Simulation summary

- orthorhombic Cs2NiO3 (Pbcm): DFT-r2SCAN density ρ 4.08 g/cc, signed distance to the hull of all other phases (positive above) 8 meV atom⁻¹, cohesive energy of the solid 3.69 eV per atom
- monoclinic Cs2RbYBr6 (P2_1/c): r2SCAN + SOC band gap Eg including spin-orbit coupling (r2SCAN) 4.91 eV
- monoclinic Sr3CoNbO7 (Cm): r2SCAN+U electron effective mass along the c axis 0.31 m_e, effective mass of electrons along the crystallographic b axis 0.32 m_e
- TaSi2 (Cmcm), on the lattice of HfSi2: CHGNet 0.3.0 (machine-learned potential) minimum optical phonon frequency ω_min at the Γ point (imaginary modes negative) 62.64 1/cm